Formula, Symmetry, System, Method, Remark, Result
Mn2PS6, P-31m, -, r²SCAN+rVV10, -, volume 18.0 Å³ per atom
(110)-oriented TaRuFeAl surface, F4̄3m, thickness t = 8.5 Å, DFT-PBEsol, -, total magnetic moment per atom 0.12 Bohr magnetons per atom
K3Ag2AuCl6, C2/m, -, RS-DDH, -, calculated minimum direct energy gap 7.169 eV
Fr2NbBr6, Fm-3m, "(111) surface, 12.4 Å film", r²SCAN+SOC, -, "near-Fermi-level density of states (DOS, window half-width ≈ 0.2 eV) 1.275 states/eV per atom"
AgZnRuF₆, P3̄1c, -, DFT (r2SCAN), -, mean Bader atomic volume of silver 20.2 Å³; mean Bader atomic volume of zinc 8.9 Å³; mean Bader atomic volume of ruthenium 12.5 Å³; mean Bader atomic volume of fluorine 14.3 Å³
Y₆Sb₃As₂Te, C2/m, -, r²SCAN+rVV10, -, interband part of Im ε(ω) at a photon energy of 0.5 eV 1.0; interband part of Im ε(ω) at a photon energy of 0.75 eV 0.38; interband part of Im ε(ω) at a photon energy of 1 eV 0.87; interband part of Im ε(ω) at a photon energy of 1.25 eV 4.9; interband part of Im ε(ω) at a photon energy of 1.5 eV 7.6; interband part of Im ε(ω) at a photon energy of 2 eV 10
Mg₃₀FeNbO₃₂, P4/mmm, -, r²SCAN+U, the magnetic order is undecided, maximum local moment m_max 3.44 μ_B; magnetic polarization J 0.02 T; energy advantage of parallel spin alignment over the best alternative arrangement -3 meV per magnetic atom
Ga₃SiCN₃, Pmn2₁, temperature: 300, DFT (r2SCAN), -, "κL along the highest-κ direction at 300 K (r2SCAN, BTE) 149.61 W m-1 K-1; κL (avg., isotopically pure, 300 K, r2SCAN-BTE) 137.78 W m-1 K-1; 4ph scattering rate Γ_4ph normalised by the total rate for heat-carrying modes at 300 K (BTE with r2SCAN force constants) 2.7 %; phonon MFP at 50% of cumulative κL at 300 K from the Boltzmann transport equation with r2SCAN 695.8 nm; phononic thermal conductivity κph parallel to the crystallographic a axis at 300 K from the BTE at the r2SCAN level 149.61 W m-1 K-1; r2SCAN lattice thermal conductivity κL in the b direction at 300 K from the phonon Boltzmann equation 104.26 W m-1 K-1"
(101̄0)-oriented AgCuAl₂O₄ surface, P6̄m2, "top layer CuO₂, then 2 Al and, on the other side, top layer AgO₂, then 2 Al", DFT (r2SCAN), -, mean surface energy γ 1.09 J m-2; height of occupied surface states above the valence-band maximum (VBM) 0.39 eV; average tensile surface stress (τ11 + τ22)/2 2.0 N/m
MoIr, P-6m2, -, DFT-PBEsol, -, bulk resistivity at room temperature 9.7 uOhm cm
Pb4Bi3Fe2Cr3O16, Cm, -, r²SCAN+U, -, calculated band gap Eg 1.37 eV
CsHgIBr₂, P2₁/m, -, r²SCAN+rVV10, -, energy above the ground-state hull 13 meV/atom; cohesive energy per atom 2.28 eV atom⁻¹; crystallographic density Dx 5.54 g/cm3; formation energy per atom including spin-orbit coupling -1.094 eV atom⁻¹
MgFeAl₉, P6₃/mmc, -, DFT (r2SCAN), -, n(Fe 3d) per atom summed over filled states 7.2; EF-referenced center of mass of the occupied Fe 3d partial DOS -1.62 eV; n(Al 3p) per atom summed over filled states 2.2; EF-referenced center of mass of the occupied Al 3p partial DOS -3.71 eV
rhombohedral DyOF, -, holes, hybrid DFT (HSE06), -, Seebeck coefficient S at T = 300 K and doping concentration 1e+18 cm⁻³ 718 μV K⁻¹; Seebeck coefficient S at T = 300 K and doping concentration 1e+19 cm⁻³ 520 μV K⁻¹; Seebeck coefficient S at T = 300 K and doping concentration 1e+20 cm⁻³ 321 μV K⁻¹; Seebeck coefficient S at T = 300 K and doping concentration 1e+21 cm⁻³ 127 μV K⁻¹
La₂SnSe, P4/mmm, -, r²SCAN with the coupling to phonons, -, γ (r2SCAN) 2.05 mJ/(mol K²)
Ra₂Cd(PO₄)(P₂O₇), Imm2, -, DFT (r2SCAN), -, energy above the ground-state hull 49 meV/atom; cohesive energy per atom 5.24 eV atom⁻¹; crystallographic density Dx 5.49 g/cm3; formation energy per atom including spin-orbit coupling -2.568 eV atom⁻¹
Cs₂RbK₂CuSb₂, R3̄m, -, hybrid DFT (HSE06), -, calculated band gap Eg 1.77 eV
rhombohedral BaBiO₃, -, "ε = +1.6% along [0001], all other strain components zero", PET-OMat-S (machine-learned potential), -, frequency of the lowest Γ-point optical mode (negative values denote imaginary frequencies) -52.38 cm⁻¹
PrNiZn, P-62m, "Ni and Zn on each other's sites, charge: 0", DFT (r2SCAN), -, site-exchange energy for two neighboring atoms 0.65 eV
V₅Si, Cmmm, P = 3 GPa, DFT (r2SCAN), without LO-TO splitting, ω_max(Γ) 407 cm⁻¹
Li₄NH, I4₁/a, -, DFT (r2SCAN), -, energy above the ground-state hull 0.0 meV/atom; cohesive energy per atom 2.70 eV atom⁻¹; crystallographic density Dx 1.24 g/cm3
VRhSb, F4̄3m, P = 2.5 GPa, PBEsol+DMFT, -, largest local d moment surviving at long times in the paramagnet 1.190 μ_B; maximum short-time (τ = 0) d-shell moment 2.213 μ_B; quasiparticle mass enhancement factor m*/mb 2.089
ordered CaS₀.₅Se₀.₅, R3̄m, uniaxial [0001] strain of -1.5%, PET-MAD-S 1.6 (machine-learned potential), -, volume 24.5 Å³ per atom
ordered Mg₀.₂₅Cd₀.₇₅Te, P4̄3m, "Cd 3d core level, reference: cadmium, in space group 194", DFT (r2SCAN), -, binding energy with respect to the top of the valence band 404.51 eV; core-level shift (CLS) -0.69 eV; initial-state term of the binding energy shift ΔEB -1.55 eV; screening contribution to ΔEB 0.86 eV
ordered Hg₀.₂₅Mg₀.₇₅S, P4̄m2, -, DFT-PBEsol, -, calculated band gap Eg 1.77 eV
Cu₂AuSi, Pmm2, -, DFT (r2SCAN), -, reflectance (λ = 450 nm) 53 %; reflectance (λ = 550 nm) 63 %; reflectance (λ = 633 nm) 74 %; reflectance (λ = 650 nm) 74 %
Li₃N, P6/mmm, under biaxial strain of +1% in the (0001) plane, AM05, without LO-TO splitting, ω_max(Γ) 676 cm⁻¹
YRu2SiP, I4mm, -, HISS, -, frequency of the lowest Γ-point optical mode (negative values denote imaginary frequencies) 152.5 cm⁻¹
PdZr6N4, Cmcm, -, DFT (r2SCAN), -, g(EF) 0.37 per eV per atom
Ca₂AgZn, P4/mmm, -, DFT (r2SCAN), -, unscreened free-carrier plasma energy ħω_p 6.15 eV; minimum unscreened ħω_p over polarizations 5.94 eV; lowest-energy plasmon 7.08 eV; localised surface plasmon Q factor (−ε1/ε2) for 633 nm light 0.58; solar absorptance of an opaque sample 29 %; luminous transmittance of a 10 nm thick film 50 %
Ru₃Ge₂, Pnma, -, DFT (r2SCAN), -, volume 15.2 Å³ per atom
CsBeGaI4, P21/m, -, r²SCAN+rVV10, -, n(Cs 5p) per atom summed over filled states 6.0; mean energy of the filled cesium 5p states measured from the valence band edge -7.91 eV; n(Ga 4s) per atom summed over filled states 2.0; mean energy of the filled gallium 4s states measured from the valence band edge -3.30 eV; n(Ga 4p) per atom summed over filled states 1.0; n(I 5p) per atom summed over filled states 5.3